BaNiO3 [P63mc], +1.5% uniaxial strain along [11-20] by DFT (PBEsol) => E(ε) − E(0) 1.197 meV per atom, uniaxial normal stress (compression negative) 1.940 GPa
corundum-type In2S3, -0.5% biaxial strain in the (10-10) plane by DFT (PBEsol) => E(ε) − E(0) 0.373 meV per atom, average of the two in-plane principal stresses (tension taken as positive) -0.544 GPa